DFT results

DD-r2SCANH with spin-orbit coupling run on cubic BST50 [Fm-3m], based on the r2SCAN crystal structure finished: computed electronic band gap = 3.61 eV; vs measured: Ba0.5Sr0.5TiO3 (alloy, Pm-3m): optical gap = 3.05 eV (film, spin-coated at 5500 rpm on Si, annealed at 850 C, Tauc plot from reflectance)
HSE run on rhombohedral O12 Pu1 Y6 [R-3] finished: computed electronic band gap = 2.78 eV
HSE run on monoclinic Ba1 Br3 Cu1 [P2_1/c] finished: computed electronic band gap = 4.13 eV
HSE run on orthorhombic Bi2 Ca1 O4 [Imma] finished: computed electronic band gap = 2.43 eV
rVV10 run on orthorhombic tin selenide [Fmm2], at 4 GPa finished: computed electronic band gap = 0.00 eV; vs measured: SnSe (Pnma) at ambient pressure: band gap = 0.9 eV (indirect)
GW (G₀W₀@r2SCAN) run on rhombohedral Sb3 Sc1 Te6 [R-3m] finished: computed electronic band gap = 1.15 eV
HSE run on Zn0.125Cu0.875WO4 [P2/c], random alloy (remark: The cell didn't keep the structure that is given, since it was strained by 7%, so its values are those of a distorted form) finished: computed electronic band gap = 3.30 eV
r2SCAN+SOC run on orthorhombic ordered Pt3Ge1.5Si0.5 [Amm2] finished: computed electronic band gap = 0.00 eV